{"compound": "GeNa2O4Zn", "space_group": "Pc", "method": "r²SCAN+rVV10", "bulk modulus K [GPa]": 79}
{"compound": "Cu3S4Ti", "space_group": "P-43m", "method": "MACE-MPA-0 (machine-learned potential)", "bulk modulus K [GPa]": 34}